DFT results

## Cu10Sn3 (P63/m), Li substituting for Cu (site 1 of 4), 1 in 20
PBEsol results
substitution energy: -0.7 eV

## Pb5SnS5Se (P3m1), point defect Te(Se), substituted fraction x = 1/4
HSE06 results
substitution energy: 0.4 eV